Computed values

At the DFT (r2SCAN) level, Fe2CoSn (space group Cmcm) shows a largest site-resolved magnetic moment of 2.88 μB, a μ_0M_s of 1.53 T, a magnitude of the spin polarization at the Fermi level of 29 % and a ferromagnetic stabilization energy relative to the lowest competing magnetic order of 36 meV per magnetic atom.
At the r2SCAN+U level, Mn3F10 (space group Cmmm, #65) (remark: the magnetic order is undecided) shows a largest site-resolved magnetic moment of 3.67 μB, a μ_0M_s of 0.76 T, a magnitude of the spin polarization at the Fermi level of 100 % and a ferromagnetic stabilization energy relative to the lowest competing magnetic order of 0.0 meV per magnetic atom.
According to DFT (r2SCAN), Co5Ga4Sb2 (space group C2/m) has a largest site-resolved magnetic moment of 0.76 μB, a μ_0M_s of 0.00 T, a magnitude of the spin polarization at the Fermi level of 0.00 % and a ferromagnetic stabilization energy relative to the lowest competing magnetic order of -25.1 meV per magnetic atom.
According to r2SCAN+U+rVV10, InCrBr7 (space group P-1, #2) has a largest site-resolved magnetic moment of 2.90 μB, a μ_0M_s of 0.00 T and a ferromagnetic stabilization energy relative to the lowest competing magnetic order of -1 meV per magnetic atom.
At the r2SCAN+U level, NiPdO2 (space group I4_122, #98) shows a largest site-resolved magnetic moment of 1.61 μB, a μ_0M_s of 0.00 T and a ferromagnetic stabilization energy relative to the lowest competing magnetic order of -27 meV per magnetic atom.
At the DFT (r2SCAN) level, YMnSi (space group Pnma, #62) shows a largest site-resolved magnetic moment of 3.65 μB, a μ_0M_s of 0.00 T, a magnitude of the spin polarization at the Fermi level of 0.00 % and a ferromagnetic stabilization energy relative to the lowest competing magnetic order of -119 meV per magnetic atom.
According to DFT (r2SCAN), Sc2WCoOs4B2 (space group P4/mbm, #127) (remark: the magnetic order is undecided) has a largest site-resolved magnetic moment of 0.57 μB, a μ_0M_s of 0.00 T, a magnitude of the spin polarization at the Fermi level of 0.00 % and a ferromagnetic stabilization energy relative to the lowest competing magnetic order of -1 meV per magnetic atom.
At the r2SCAN+U level, Na4Cu3FeO8 (space group P2/m, #10) (remark: the magnetic order is undecided) shows a largest site-resolved magnetic moment of 3.18 μB, a μ_0M_s of 0.01 T, a magnitude of the spin polarization at the Fermi level of 52 % and a ferromagnetic stabilization energy relative to the lowest competing magnetic order of -1 meV per magnetic atom.
According to DFT (r2SCAN), Ti5Mo2 (space group R-3m, #166) has a largest site-resolved magnetic moment of 0.82 μB, a μ_0M_s of 0.07 T, a magnitude of the spin polarization at the Fermi level of 13 % and a ferromagnetic stabilization energy relative to the lowest competing magnetic order of 22 meV per magnetic atom.
According to DFT (r2SCAN), LiCu2F5 (space group Cmcm) has a largest site-resolved magnetic moment of 0.74 μB, a μ_0M_s of 0.00 T and a ferromagnetic stabilization energy relative to the lowest competing magnetic order of -32 meV per magnetic atom.
At the r2SCAN+rVV10 level, Mn6GePo4 (space group P4/nmm) shows a largest site-resolved magnetic moment of 4.24 μB, a μ_0M_s of 0.00 T and a ferromagnetic stabilization energy relative to the lowest competing magnetic order of -321 meV per magnetic atom.
According to DFT (r2SCAN), YMn2Pd9 (space group P4/mmm, #123) has a largest site-resolved magnetic moment of 4.19 μB, a μ_0M_s of 0.00 T, a magnitude of the spin polarization at the Fermi level of 0.00 % and a ferromagnetic stabilization energy relative to the lowest competing magnetic order of -8 meV per magnetic atom.
At the DFT (r2SCAN) level, AgCu3V4O12 (space group Im-3, #204) shows a largest site-resolved magnetic moment of 0.53 μB and a μ_0M_s of 0.00 T.
According to DFT (r2SCAN), Fe4Ni5Pt3 (space group Pmmm) has a largest site-resolved magnetic moment of 3.26 μB, a μ_0M_s of 1.40 T, a magnitude of the spin polarization at the Fermi level of 65 % and a ferromagnetic stabilization energy relative to the lowest competing magnetic order of 78 meV per magnetic atom.
According to r2SCAN+rVV10, NiSe (space group P4/nmm, #129) has a largest site-resolved magnetic moment of 0.73 μB, a μ_0M_s of 0.00 T, a magnitude of the spin polarization at the Fermi level of 0.00 % and a ferromagnetic stabilization energy relative to the lowest competing magnetic order of -19.2 meV per magnetic atom.
According to r2SCAN+rVV10, Cu3O4 (space group P-1) has a largest site-resolved magnetic moment of 0.38 μB, a μ_0M_s of 0.00 T, a magnitude of the spin polarization at the Fermi level of 0.00 % and a ferromagnetic stabilization energy relative to the lowest competing magnetic order of -7.7 meV per magnetic atom.